{"compound": "tetragonal Ac4SiS3", "space_group": "No. 139", "method": "r2SCAN+rVV10", "L*": 57, "colour parameter a*": 4, "CIE b*": 9, "CIELAB chroma": 10}
{"compound": "Hf10Ga3PbSnC6", "space_group": "P3m1", "method": "PBEsol", "formation energy from the elements [eV atom⁻¹]": -0.80}
{"compound": "hexagonal Ta4GaC2As", "space_group": "No. 187", "method": "MACE-MPA-0 (machine-learned potential)", "G_H [GPa]": 104.6, "Hill-averaged Young's modulus [GPa]": 268.9, "C11 [GPa]": 357.1, "C12 [GPa]": 136.1, "C13 [GPa]": 154.9, "C33 [GPa]": 278.5}
{"compound": "rhombohedral Pd3Te8", "space_group": "No. 148", "system": "+0.8% [0001] uniaxial strain", "method": "r2SCAN", "calculated electronic band gap [eV]": 0.00}
{"compound": "orthorhombic Ti3GeO8", "space_group": "No. 21", "system": "H interstitial (H_i)", "method": "r2SCAN with HSE06 band edges", "remark": "further charges may be stable", "E_ZPL (hole capture, initial charge 0) [eV]": 3.70, "lattice relaxation energy for hole capture by the 0 charge state [eV]": 0.67, "mean phonon energy ħω for hole capture at q = 0 [meV]": 91, "lower bound on the Huang–Rhys factor S for hole capture in charge state 0": 7.4, "ΔE_b (classical, nonradiative hole capture, q = 0) [eV]": 3.43, "peak photon energy emitted if hole capture by the 0 charge state is radiative [eV]": 3.03}
{"compound": "tetragonal Ta7Nb", "space_group": "No. 139", "method": "r2SCAN", "atomic volume [Å³ per atom]": 18.1}
{"compound": "RbKZn2AsP", "space_group": "P3m1", "method": "r2SCAN+rVV10 shifted to the HSE06 gap", "calculated absorption onset energy minus bandgap [eV]": 0.06, "energy at which direct absorption first reaches 10 per micrometre [eV]": 2.50, "α_direct at λ = 589 nm [per μm]": 6.7, "ideal solar conversion efficiency of a 0.5 micron thick PV cell without phonon-assisted absorption [%]": 29.8}
{"compound": "Ta2O5(111) with a SiO2(110) [I-42d] overlayer", "method": "r2SCAN+rVV10", "minimum interfacial distance [Å]": 1.66}
{"compound": "orthorhombic Au6Pt5", "space_group": "No. 71", "method": "MACE-MPA-0 (machine-learned potential)", "remark": "doubtful: it relaxed to a cell whose proportions differ from the given one's by over 8%", "G_H [GPa]": 28.57, "Hill-averaged Young's modulus [GPa]": 80.59, "isotropic Poisson ratio (VRH)": 0.410, "polycrystalline P-wave velocity [km/s]": 3.191, "polycrystalline shear wave velocity [km/s]": 1.245, "θ_D from elastic constants [K]": 161.3}
{"compound": "tetragonal Ca9In4H", "space_group": "No. 87", "method": "r2SCAN", "distance between the nearest calcium and hydrogen atoms [Å]": 2.60, "distance between the nearest calcium and indium atoms [Å]": 3.18}
{"compound": "orthorhombic Y2PtSi", "space_group": "No. 38", "method": "r2SCAN", "density of states at the Fermi level with spin-orbit coupling [per eV per atom]": 0.56, "spin-orbit-corrected cohesive energy E_coh [eV atom⁻¹]": 5.60}
{"compound": "triclinic C12H16ClN5O2S", "space_group": "No. 2", "method": "r2SCAN+rVV10", "distance between the nearest oxygen and sulfur atoms [Å]": 1.53, "distance between the nearest hydrogen and chlorine atoms [Å]": 2.02}